CoCrO3 [R3c]; PBE+U; magnetic moment 3.0 μB per formula unit
MgZnIn2N2S2 [Pca21]; r²SCAN; total spin moment 0.00 μB/formula unit
LaAsTe [Pnma]; r2SCAN+D4; total magnetic moment per formula unit 0.00 μB
MgNbFe$_{4}$ [F$\bar{4}$3m]; r²SCAN; total magnetic moment per formula unit 7.13 μB
Fe$_{3}$V$_{2}$O$_{8}$ [Cmc2$_{1}$]; r2SCAN+U; magnetic moment 6.00 μB/formula unit
ReMn$_{2}$CuSi$_{5}$ [Imm2]; r²SCAN; total magnetic moment per formula unit 0.00 μB
Sc$_{2}$MgGa$_{2}$ [P4/mbm]; GGA-PBE; net moment per formula unit 0.00 μB
Ba2SrRuSe6 [R-3]; TM (remark: another spin order may be lower); magnetic moment 2.53 μB/formula unit